Calculated properties

| Crystal | Symmetry | Method | Electronic specific-heat coefficient γ [mJ/(mol K²)] |
|---|---|---|---|
| palladium copper phosphide (Pd₅CuP) | P4/mmm | PBEsol+DMFT | 7.770 |
| cadmium strontium rhodium oxide (CdSr₂RhO₅) | Immm | PBEsol+DMFT | 6.453 |
| HfFeIrIn intermetallic | F4̄3m | PBEsol+DMFT | 2.652 |
| scandium zirconium niobium carbide (ScZr₂NbC₄) | P2/m | PBEsol+DMFT | 2.824 |